At the PBEsol level, CdSnP₂ [P4̄m2, No. 115] (remark: doubtful: it relaxed to a cell whose proportions differ from the given one's by over 8%) shows a total-energy difference E − E(ordered I4̄2d) of 21.89 meV atom⁻¹.